Calculated properties

r²SCAN+rVV10 gives Y6MnBi2 [P-62m] a 4d-projected local density of states at the Fermi level per eV per yttrium atom of 0.38, a 3d-projected local density of states at the Fermi level per eV per manganese atom of 0.10, a 6s-projected local density of states at the Fermi level per eV per bismuth atom of 0.002 and a 6p-projected local density of states at the Fermi level per eV per bismuth atom of 0.040. HSE gives monoclinic NbSrCsO$_4$ [No. 11] a theoretical E$_g$ (direct) of 5.69 eV and a theoretical SOC-corrected band gap of 5.67 eV. HISS gives orthorhombic Al$_2$PdFe$_2$B$_2$ [No. 65] a magnetic moment of 0.58 μB per atom. r²SCAN+rVV10 gives orthorhombic Zn$_3$TeS$_2$ [No. 43] a phonon mean free path at 50% cumulative lattice thermal conductivity at room temperature (BTE, r2SCAN) of 196.2 nm, an average lattice thermal conductivity κ$_L$ at room temperature without isotope scattering (Boltzmann transport equation, r2SCAN) of 11.51 W/m-K and a four-phonon scattering rate of heat-carrying phonons normalized to their total rate at room temperature (Boltzmann equation, r2SCAN functional) of 16.6 %. HISS+SOC predicts that a rhombohedral NiBaF$_6$(11$\bar{2}$0) slab [No. 166] (3.7 Å thin film) (remark: doubtful: it includes the strain energy of another functional's geometry) has an E$_{surf}$ of 0.27 J/m^2. r²SCAN+rVV10 predicts that tetragonal SnAuBaNaS$_4$ [No. 82] has a mean net atomic charge of Na from Bader analysis of 0.85 e, a mean net atomic charge of Ba from Bader analysis of 1.53 e, a mean net atomic charge of Au from Bader analysis of 0.13 e, a mean net atomic charge of Sn from Bader analysis of 1.56 e and a mean net atomic charge of S from Bader analysis of -1.02 e. r²SCAN predicts that YAlMoN4 [Cmcm] has a V/N of 13.3 Å³ per atom. r²SCAN predicts that orthorhombic Zr$_2$YN$_3$ [No. 71] has an incompressibility of 230 GPa. PET-OMat-S (machine-learned potential) gives cubic Ag$_7$Ni [No. 225] a formation enthalpy of 0.09 eV/atom. r²SCAN+rVV10 with HSE06 band edges predicts that a native S interstitial in hexagonal CdS [No. 186] (under the most favorable growth conditions for the defect) has a formation energy for E$_F$ in the middle of the band gap of 1.51 eV. r²SCAN gives orthorhombic Ga$_2$AuCuLa [No. 44] a formation enthalpy of -0.57 eV/atom. r²SCAN+rVV10 with HSE06 band edges gives the orthorhombic Bi$_2$TeO$_5$(100)/rhombohedral Ba$_2$NF(10$\bar{1}$4) heterojunction a valence band discontinuity ΔE$_v$ (positive if higher in the film) of -1.25 eV and a conduction band discontinuity ΔE$_c$ (positive if higher in the film) of 0.00 eV. r²SCAN+rVV10 shifted to the HSE06 gap predicts that monoclinic Pb$_2$Rb$_2$Se$_2$S [No. 12] has a zero-frequency electronic refractive index of 2.49, an electronic contribution to the dielectric constant of 6.22, a refractive index at 589 nm of 3.00, a long-wavelength birefringence of 0.458, a Δn(589 nm) of 1.103 and an absorption threshold for vertical transitions at α = 1 μm⁻¹ of 1.99 eV. r²SCAN+rVV10 gives tetragonal InZn$_2$LiTe$_4$ [No. 121] a r2SCAN-BTE κ$_l$ ∥ a at room temperature of 7.14 W/m-K, a lattice thermal conductivity along the b axis at room temperature (BTE, r2SCAN) of 7.14 W/m-K, a κ$_{ph}$ ∥ c (300 K, BTE, r2SCAN) of 6.84 W/m-K, a phonon mean free path at 50% cumulative lattice thermal conductivity at room temperature (BTE, r2SCAN) of 174.5 nm, an average lattice thermal conductivity κ$_L$ at room temperature without isotope scattering (Boltzmann transport equation, r2SCAN) of 7.19 W/m-K and a four-phonon scattering rate of heat-carrying phonons normalized to their total rate at room temperature (Boltzmann equation, r2SCAN functional) of 20.9 %. r²SCAN gives a neutral F vacancy defect (2-fold site) in tetragonal Pb$_2$CsF$_5$ [No. 139] (32-atom supercell) (remark: doubtful: the result may have an error that comes from the set-up or the analysis) a highest spin moment of any atom of 0.077 μB. r²SCAN+D3(BJ) predicts that Y3Sc2InN6 [C2/m] has a harmonic mean of the directional hole effective masses of 0.487 m_e. r²SCAN+rVV10 gives rhombohedral LuTlTe$_2$ [No. 166] (remark: without LO-TO splitting) a highest Γ-point phonon frequency of 141 1/cm. r²SCAN gives orthorhombic Au$_2$V [No. 71] a maximum phonon frequency of 227 1/cm, an average phonon frequency of 130 1/cm, a Debye temperature from the mean phonon frequency of 250 K, a width of the largest phonon bandgap of 34 1/cm, a ZPE of 24.2 meV atom⁻¹ and a mass-specific isochoric heat capacity at 298 K of 0.162 J g⁻¹ K⁻¹. r²SCAN predicts that Mn3Co2Ge5 [P2/m] has a V/N of 15.1 Å³ per atom. r²SCAN gives cubic MnCo$_3$Se$_4$ [No. 215] (at T = 300 K) a 3rd-order/2nd-order force ratio in percent for thermal displacements with classical statistics of 20, a four-phonon share of heat-carrying phonon scattering in per cent of 8 and a percent of lattice heat conduction due to interband phonon tunneling of 1. r²SCAN+rVV10 gives monoclinic La$_4$GeAs$_2$Te [No. 10] a shear elastic modulus of 37.8 GPa, a modulus of elasticity of 95.0 GPa, a negative ratio of transverse to axial strain of 0.26, a mass per unit volume of 6.11 g/cm³, a K of 65.3 GPa and a universal elastic anisotropy (A$_U$) of 1.3. vdW-DF2 predicts that MgFe2SiP [I4mm] has a theoretical energy band gap of 0.00 eV. rVV10 predicts that monoclinic Pt$_2$ZrS$_5$Se [No. 8] (remark: without LO-TO splitting) has a highest Γ-point phonon frequency of 349 1/cm. r²SCAN+rVV10 shifted to the HSE06 gap gives the sodium yttrium scandium telluride Na$_2$YScTe$_4$ [P2/m, monoclinic] a refractive index n for 589 nm light polarised normal to (001) of 2.84, an index of refraction along b at a wavelength of 589 nm of 3.32 and a RI at 589 nm (along a) of 3.35.